Calculated properties

TiVGeC in P-3m1 by DFT (r2SCAN) -> lowest optical vibration at Γ 108 cm⁻¹, highest vibration at Γ, without the longitudinal shift 657 cm⁻¹